Calculated properties

* tetragonal Ta$_4$CrFe$_3$ in I4/mmm: MACE-MPA-0 (machine-learned potential) cell volume 461.6 Å³, number of formula units Z 4
* cubic HfAuZn$_2$ in F$\bar{4}$3m: LDA volume of the conventional unit cell 254.0 Å³, number of formula units Z 4, volume per atom 15.87 Å³
* trigonal In$_2$ScN$_3$ in P3m1: rSCAN unit cell volume 181.9 Å³, number of formula units Z 2
* monoclinic Ca$_2$Ni$_3$Mn$_2$O$_{12}$ in C2/m: r2SCAN+U unit cell volume (38 atoms) 432.1 Å³, volume per atom 11.37 Å³
* rhombohedral TaMoCN in R3m: r2SCAN+SOC conventional cell volume (hexagonal axes) 129.8 Å³, number of atoms in the cell 12
* monoclinic ScHf$_3$N$_5$ in P2$_1$/m: r2SCAN unit-cell volume 422.6 Å³, number of formula units Z 4
* Li3CoRh2O6 in C2/m: r2SCAN+U unit-cell volume 214.6 Å³, number of formula units Z 2
* rhombohedral Ga$_3$Al$_2$Sb$_5$ in R3m: PBE volume of the conventional unit cell (hexagonal axes) 903.3 Å³, number of formula units Z 3
* trigonal Pb$_6$S$_5$Se in P$\bar{3}$m1: HSE06 unit-cell volume (Z = 1) 324.3 Å³
* monoclinic Ge$_4$S$_2$SeTe in C2/m: r2SCAN volume of the unit cell 351.0 Å³, number of formula units Z 2
* CuBiSbCl in P3m1: LDA unit cell volume 113.7 Å³, number of formula units Z 1, volume per atom 28.44 Å³
* rhombohedral Fe$_4$Ni in R$\bar{3}$m: SevenNet-0 (machine-learned potential) unit cell volume (hexagonal axes) 165.8 Å³, number of atoms in the cell 15
* Sr6Mn2Fe2O13 in P4/mmm: r2SCAN unit cell volume (23 atoms) 294.6 Å³, volume per atom 12.81 Å³
* cubic Bi$_3$ReO$_8$ in I2$_1$3: r2SCAN unit cell volume 1553 Å³, number of formula units Z 8
* rhombohedral Hf$_3$TiN$_4$ in R$\bar{3}$m: PBE cell volume V (hexagonal axes) 269.5 Å³, number of formula units Z 3
* Ba2LiO3 in Immm: PBEsol unit cell volume (12 atoms) 199.6 Å³